Computed values

CsCl-type CsI in Pm-3m, on the r2SCAN+rVV10 structure by DD-RSH-CAM with spin-orbit coupling -> calculated smallest direct band-gap energy E_g,dir 6.09 eV; vs lab value: band gap = 6.1 eV (CsCl type, mostly low-temperature values)
Sr₂ZrSnO₆ (strontium zirconium tin oxide) in P2₁/c by r²SCAN -> calculated smallest direct band-gap energy E_g,dir 4.93 eV, calculated fundamental gap including spin–orbit effects 4.87 eV
Li₂MoO₆Te in P2₁/c by HSE06 -> calculated smallest direct band-gap energy E_g,dir 4.35 eV, calculated fundamental gap including spin–orbit effects 4.23 eV, calculated smallest direct gap including spin–orbit coupling (SOC) 4.31 eV
HgNiO₂ (mercury nickel oxide) in R-3m by HSE06 -> calculated smallest direct band-gap energy E_g,dir 2.35 eV, calculated fundamental gap including spin–orbit effects 2.19 eV
Gd3SbO7 in Cmcm by HSE06 -> calculated smallest direct band-gap energy E_g,dir 4.94 eV, calculated fundamental gap including spin–orbit effects 4.62 eV
Rb₂Sn₂BiSb (rubidium tin bismuth antimonide) in P3m1 by HSE06 -> calculated smallest direct band-gap energy E_g,dir 0.43 eV, calculated fundamental gap including spin–orbit effects 0.09 eV, calculated smallest direct gap including spin–orbit coupling (SOC) 0.12 eV
sodium lutetium fluoride in P2₁/m by r²SCAN -> calculated smallest direct band-gap energy E_g,dir 7.10 eV
NbO₈P₂Tl in P2₁/c by r²SCAN -> calculated smallest direct band-gap energy E_g,dir 3.57 eV, calculated fundamental gap including spin–orbit effects 3.31 eV
sodium trititanate in P2₁/m by revTPSS -> calculated smallest direct band-gap energy E_g,dir 3.28 eV; vs lab value: optical gap = 3.7 eV (pristine, undoped, UV-vis diffuse reflectance)
BaCaMgSe₃ (barium calcium magnesium selenide) in Cmcm by HSE06 -> calculated smallest direct band-gap energy E_g,dir 2.93 eV, calculated fundamental gap including spin–orbit effects 2.71 eV, calculated smallest direct gap including spin–orbit coupling (SOC) 2.89 eV
Na₃LiTi₂F₁₂ (sodium lithium titanium fluoride) in P-42₁c by HSE06 -> calculated smallest direct band-gap energy E_g,dir 7.24 eV, calculated fundamental gap including spin–orbit effects 7.21 eV
PbCdO₃ (lead cadmium oxide) in Pnma by HSE06 -> calculated smallest direct band-gap energy E_g,dir 0.80 eV, calculated fundamental gap including spin–orbit effects 0.79 eV, calculated smallest direct gap including spin–orbit coupling (SOC) 0.79 eV